Computed values

crystal & space group & case & functional & remark & maximum PF/τ at 300 K [×10¹⁰ W/(m K² s)] & maximum PF/τ at 600 K [×10¹⁰ W/(m K² s)] & maximum PF/τ at 900 K [×10¹⁰ W/(m K² s)] \\
\hline
rocksalt AgF & Fm-3m & p-type carriers & r²SCAN + SOC & The undoped crystal's own electrons and holes change the coefficient by 10 μV/K or more up to 10²¹ per cm³ at 300 K, up to 10²¹ at 600 K and up to 10²¹ at 900 K, and the second set's often at heavier doping and lower temperature too. Those values hang on the overlap, and on giving electrons and holes the same relaxation time. r2SCAN can close a real gap. HSE06 gives these bands a gap of 1.31 eV & 77 & 82 & 66 \\